Simulation summary

With vdW-DF2, we obtain for Sr2AuO2I in R-3m a conventional cell volume (hexagonal axes) of 480.9 Å³ and a number of atoms in the cell of 18.
Calculations on KNaSmTaO5 in P4/nmm with DFT-r2SCAN yield a unit-cell volume of 266.0 Å³, a number of atoms in the cell of 18 and a volume per atom of 14.78 Å³.
With PET-OMat-S (machine-learned potential), we obtain for Ba2InP2 in Cmc2_1 a cell volume of 656.0 Å³, a number of atoms in the cell of 20 and a volume per atom of 32.80 Å³.
With r²SCAN+U, we obtain for delafossite cuprous ferrite in R-3m a cell volume V (hexagonal axes, Z = 3) of 137.5 Å³.
Calculations on Fe3AuO in Cmcm with DFT-r2SCAN yield a volume of the conventional unit cell (20 atoms) of 249.2 Å³.
Calculations on Sn2Pb3Si3 in Pm with DFT-r2SCAN yield a conventional cell volume (8 atoms) of 246.1 Å³.
With MACE-MPA-0 (machine-learned potential), we obtain for NaCeO2 in I4_1/amd a volume of the conventional unit cell of 251.3 Å³, a number of atoms in the cell of 16 and a volume per atom of 15.71 Å³.
Calculations on La2BiTe in Fddd with r²SCAN+SOC yield a unit-cell volume of 1137 Å³, a number of atoms in the cell of 32 and a volume per atom of 35.53 Å³.